DFT results

crystal, space group, functional, ΔH_f [eV atom⁻¹]
CoFe5O8, R-3m, r2SCAN, -1.60
N6RaUV2, "P4/mmm, No. 123", r2SCAN, -1.21
Y5Pt2, C2/c, r2SCAN, -0.86
YCo3Rh2, P6/mmm, PBE, -0.17